Computed values

r2SCAN+U predicts that kieserite-type NiSeO<sub>4</sub>·H<sub>2</sub>O has an O 2p PDOS per atom integrated over occupied states of 5.0 and a DOS-weighted average of E − E<sub>VBM</sub> over occupied O 2p states of -3.13 eV.
r2SCAN+rVV10 with HSE06 band edges gives V<sub>As</sub> in CaAl2Si2-type Cd<sub>2</sub>BaAs<sub>2</sub> (#164) (in the growth regime where the defect forms most readily) (remark: further charges may be stable) a defect formation energy ΔH<sub>D</sub>,q (q = +2, E<sub>F</sub> = E<sub>V</sub>) of 1.42 eV, a defect formation energy ΔH<sub>D</sub>,q (q = +1, E<sub>F</sub> = E<sub>V</sub>) of 0.93 eV and a defect formation energy ΔH<sub>D</sub>,q (q = 0, E<sub>F</sub> = E<sub>V</sub>) of 1.91 eV.
r2SCAN+rVV10 with HSE06 band edges gives the PtS<sub>2</sub>/MoSTe vdW heterojunction a band offset CBM(PtS<sub>2</sub>) − CBM(MoSTe) of -0.857 eV.
r2SCAN meta-GGA predicts that a (001) slab of Pd<sub>7</sub>Ca<sub>3</sub>Si<sub>4</sub> (#12) (terminated by a half layer of Pd over Pd and Ca) has a specific surface energy of 1.26 J/m^2.
r2SCAN meta-GGA gives AlZrY<sub>2</sub>N (#123) a real part of the relative permittivity at 633 nm of 7.5 and an ε″(633 nm) of 27.
r2SCAN+rVV10 predicts that CaHgGa2Br8 (R-3) has a splitting of the top two valence bands of 1.17 eV.
r2SCAN meta-GGA predicts that InCu<sub>2</sub>Se<sub>3</sub> (#9) has a C<sub>46</sub> of -7.8 GPa.
r2SCAN meta-GGA predicts that Mn<sub>4</sub>C<sub>3</sub>N (#215) has a site magnetic moment (max.) of 2.20 μ_B, a magnetic polarization J of 1.24 T, an abs(P(E<sub>F</sub>)) of 2 % and a magnetic energy difference ΔE = E<sub>other</sub> − E<sub>FM</sub> (lowest-energy other order) of 53 meV per magnetic atom.
r2SCAN meta-GGA predicts that cubic spinel cadmium indate has a CBM effective mass of 0.21 m_0.
r2SCAN meta-GGA gives Hf3IrAl3Si2 (P-62m) an ε<sub>2</sub>^inter(0.5 eV) of 61, an ε<sub>2</sub>^inter(0.75 eV) of 41, an ε<sub>2</sub>^inter(1 eV) of 31, an ε<sub>2</sub>^inter(1.25 eV) of 23, an ε<sub>2</sub>^inter(1.5 eV) of 20 and an ε<sub>2</sub>^inter(2 eV) of 26.
HSE06 hybrid DFT gives GdBa<sub>4</sub>SbO<sub>8</sub> (#65) a computed electronic band gap of 4.48 eV.
r2SCAN meta-GGA gives Cu<sub>12</sub>Pd<sub>3</sub>Ni (#123) an atomic volume of 12.1 Å3/atom.